First-principles data

PET-OMat-S (machine-learned potential) run on ZnHfN2 (I-42d) finished: softest optical mode frequency at q = 0 (negative if unstable) = 128.7 cm⁻¹, orientation-averaged phonon thermal conductivity at 300 K = 17.23 W/(m K), κL perpendicular to c at 300 K = 16.46 W/(m K), c-axis lattice thermal conductivity at 300 K = 18.76 W/(m K), average κL at 300 K (isotopically pure) = 18.05 W/(m K)
PBEsol run on Al3BN2P2 (P-4m2) finished: softest optical mode frequency at q = 0 (negative if unstable) = 156.7 cm⁻¹
PBEsol run on Cu2SnS2Se (Imm2) finished: softest optical mode frequency at q = 0 (negative if unstable) = 62.41 cm⁻¹, orientation-averaged phonon thermal conductivity at 300 K = 5.978 W/(m K), average κL at 300 K (isotopically pure) = 6.075 W/(m K)
r2SCAN run on HfZrW2Ge2 (I4mm) finished: softest optical mode frequency at q = 0 (negative if unstable) = 101.5 cm⁻¹
r2SCAN run on K2Ba2BiSb (P-4m2) finished: softest optical mode frequency at q = 0 (negative if unstable) = 29.41 cm⁻¹
r2SCAN run on NbAl (Fd-3m) finished: softest optical mode frequency at q = 0 (negative if unstable) = 204.3 cm⁻¹
SevenNet-l3i5 (machine-learned potential) run on ThOsH6 (R-3m), under 6 GPa finished: softest optical mode frequency at q = 0 (negative if unstable) = -305.1 cm⁻¹
PET-OMAD-S+D3(BJ) (machine-learned potential) run on Hg2Cd2Se3Te (Pm), biaxial ε∥ = +0.75%, (100) plane finished: softest optical mode frequency at q = 0 (negative if unstable) = 10.06 cm⁻¹
SevenNet-l3i5 (machine-learned potential) run on ZrRhAg2 (I4/mmm) finished: softest optical mode frequency at q = 0 (negative if unstable) = 40.90 cm⁻¹
r2SCAN run on Bi2O2S (bismuth oxysulfide) (Pnnm), uniaxially strained by -0.5% along [001] finished: softest optical mode frequency at q = 0 (negative if unstable) = 18.75 cm⁻¹
r2SCAN+rVV10 run on rock-salt lead(II) sulfide, uniaxially strained by -1.5% along [110] finished: softest optical mode frequency at q = 0 (negative if unstable) = 58.67 cm⁻¹
EAM (force field) run on Ta7Mo (P4/mmm) finished: softest optical mode frequency at q = 0 (negative if unstable) = 80.92 cm⁻¹
PET-OMat-S (machine-learned potential) run on CdHg2Zn2Se5 (I-4m2), +2% biaxial strain in the (001) plane finished: softest optical mode frequency at q = 0 (negative if unstable) = 24.21 cm⁻¹
HSE06 run on Au2Se (P-3m1) finished: softest optical mode frequency at q = 0 (negative if unstable) = 78.27 cm⁻¹
PBEsol run on Ag2Sb2MnTe6 (C2/m) finished: softest optical mode frequency at q = 0 (negative if unstable) = 36.10 cm⁻¹
rVV10 run on NbSe2 (niobium diselenide) (P63/mmc) finished: softest optical mode frequency at q = 0 (negative if unstable) = 18.95 cm⁻¹
rigid-ion Morse (force field) run on pyrochlore Sc2Si2O7 (Fd-3m), at 2 GPa finished: softest optical mode frequency at q = 0 (negative if unstable) = -74.62 cm⁻¹
EAM (force field) run on WMo8 (I4/mmm), +3.6% biaxial strain in the (100) plane, other dimensions held finished: softest optical mode frequency at q = 0 (negative if unstable) = 111.5 cm⁻¹
r2SCAN+D4 run on NaH3N3C3O3Cl (R3m), biaxial ε∥ = -1.5%, (0001) plane finished: softest optical mode frequency at q = 0 (negative if unstable) = 32.05 cm⁻¹, average ε∞ = 2.337, isotropically averaged refractive index n(λ → ∞) = 1.529, double refraction (ne − no) = -0.236
PBEsol run on K3Sc3Se2STe3 (Cm), uniaxially strained by +0.8% along [100] finished: softest optical mode frequency at q = 0 (negative if unstable) = 79.66 cm⁻¹
r2SCAN run on SrBaO4 (C2/m) finished: softest optical mode frequency at q = 0 (negative if unstable) = 84.74 cm⁻¹, average ε∞ = 3.250, isotropically averaged refractive index n(λ → ∞) = 1.803
r2SCAN run on BaCu2O2 (I41/amd), under 3 GPa (remark: doubtful: the differences between the cells may be largely numerical noise or rounding) finished: softest optical mode frequency at q = 0 (negative if unstable) = 41.51 cm⁻¹
MACE-MPA-0+D3(BJ) (machine-learned potential) run on ScAl3Ga2N6 (P3m1) finished: softest optical mode frequency at q = 0 (negative if unstable) = 65.25 cm⁻¹
PBEsol run on Sn3PbSi2 (Imm2) finished: softest optical mode frequency at q = 0 (negative if unstable) = 29.61 cm⁻¹